Compound	Symmetry	Case	Functional	Remark	Result	experimental value
Cu2HgSiTe3Se	Cm	Eu on Hg's site, in the growth that favours it most	r²SCAN+rVV10 with HSE06 band edges	-	formation energy with Fermi level in mid gap 1.49 eV	-
CaI₂ (calcium diiodide)	R-3m	2D sheet, 2-layer	rVV10	-	cleavage energy 0.23 J/m²	-
Pd₈AlSb₂	C2/m	-	r2SCAN	-	unscreened plasma energy of free electrons 4.47 eV; least unscreened plasma energy over polarisations 3.67 eV; plasmonic quality −ε1/ε2 at 633 nm 0.29; sunlight absorbed by an opaque piece 38 %; daylight through a 10 nm film 28 %; width of hyperbolic range 0.00 eV	-
Ba3Cd2Sc2P2O5	I4/mmm	-	HSE06	-	calculated least direct gap 2.17 eV	-
Pt₁₂Cu₃Al	P4/mmm	-	r2SCAN	-	field gradient Vzz (Al) -0.27 ×10²¹ V/m²; field gradient's asymmetry (Al) 0.00; quadrupole coupling size (Al) 0.953 MHz; highest NQR line (Al) 0.286 MHz	-
ZrAuAl	P-6m2	-	r2SCAN	-	field gradient Vzz (Zr) -9.94 ×10²¹ V/m²; field gradient's asymmetry (Zr) 0.00; quadrupole coupling size (Zr) 42.3 MHz; highest NQR line (Zr) 12.7 MHz; field gradient Vzz (Al) 2.33 ×10²¹ V/m²; field gradient's asymmetry (Al) 0.00	-
CsLaPdO₃	C2/m	-	r2SCAN	-	electrons per atom (filled shells, Cs 5p) 5.9; band centre from the valence band top (filled shells, Cs 5p) -8.46 eV; electrons per atom (filled shells, La 5d) 1.2; band centre from the valence band top (filled shells, La 5d) -3.13 eV; electrons per atom (filled shells, La 4f) 0.2; band centre from the valence band top (filled shells, La 4f) -2.06 eV	-
tetragonal sodium cobalt diphosphate	-	-	r²SCAN+U shifted to the HSE06 gap	-	refractive index at long wavelengths 1.57; electronic permittivity 2.46; refractive index at 589 nm 1.58; birefringence at long wavelengths 0.007; birefringence at 589 nm 0.009; Abbe number 63	-
L10 PtHg	-	-	HSE06+D3	-	Debye temperature 218 K	PtHg (tetragonally distorted cubic, P4/mmm): Debye temperature 206 K (from recoil-free fraction, two-phase PtHg + Hg2Pt sample, 199Hg Mössbauer spectroscopy)
Ti8Si	I4/mmm	-	r2SCAN	-	interband ε2 (3 eV) 17; interband ε2 (5 eV) 6.9	-
MnScInF6	P312	-	r²SCAN+U	-	site moments (Mn) 4.28 μB	-
Sr₂AlO₄	I4/mmm	-	HSE12s	-	elastic constant C44 60.01 GPa; Poisson's ratio (Hill average) 0.276; longitudinal speed of sound in a polycrystal 6.543 km/s; transverse speed of sound in a polycrystal 3.638 km/s; elastic Debye temperature 517.4 K	-
Al₂BiSb	I-42d	evaluated at temperature T = 600 K	r²SCAN+rVV10	-	frequency below which heat is carried (50%) 35 cm-1; frequency below which heat is carried (90%) 82 cm-1	-
CsCoS₂	Immm	-	HSE06	-	lowest optical phonon at the zone centre (negative if imaginary) -69.39 cm⁻¹	-
Hf₂InN	R3m	-	PET-OMAD-S (machine-learned potential)	without LO-TO splitting	highest zone-center phonon frequency 502 cm⁻¹	-
I41/amd MoB(001) on Fm-3m Au(100)	-	-	r²SCAN+rVV10	-	work of separation 2.74 J/m²; shortest distance across 2.12 Å; contact potential -0.459 eV	-
CuAlTeS	I2₁2₁2₁	-	r2SCAN	-	electron Frohlich coupling 0.261; electron polaron binding 11 meV; electron polaron mass 0.26 m_e; hole Frohlich coupling 0.391; hole polaron binding 17 meV; hole polaron mass 0.55 m_e	-
MgZnO₂	P4/nmm	under biaxial strain of -3% in the (001) plane, other dimensions fixed	r2SCAN	-	energy relative to the unstrained cell 24.80 meV/atom; mean in-plane stress, positive in tension -15.02 GPa	-
Cr₃MnAs₄	P2/m	-	r²SCAN with spin–orbit coupling	-	magnetic anisotropy constant 0.25 MJ/m³; magnetic anisotropy energy 0.054 meV per magnetic atom; magnetic anisotropy field 0.57 T; magnetic hardness parameter 0.51; bound on the energy product 242 kJ/m³; spin magnetisation 1.10 T	-
HgAl₂Te₄	I-4	-	the study of doping limits (r²SCAN, against HSE06's band edges)	-	n-type doping limit below the conduction-band bottom 0.23 eV; p-type doping limit above the valence-band top 0.45 eV	-
C₆H₁₆AuBF₄N₄	C2/c	-	r²SCAN+rVV10	-	formation energy -0.64 eV per atom	-
C₁₁H₉Cl₂N₃O	P-1	-	r²SCAN+rVV10	-	field gradient Vzz (O) -17.9 ×10²¹ V/m²; field gradient's asymmetry (O) 0.29; quadrupole coupling size (O) 11.1 MHz; highest NQR line (O) 3.28 MHz	-
Zr₃GeO₈	I-42m	-	r2SCAN	-	mean Bader basin volume (Zr) 9.9 Å³; mean Bader basin volume (Ge) 6.9 Å³; mean Bader basin volume (O) 11.9 Å³	-
Mg₂AgB₂	R-3m	spin-orbit: if heavy	linear response in r²SCAN	-	electron-phonon coupling λ 0.48	-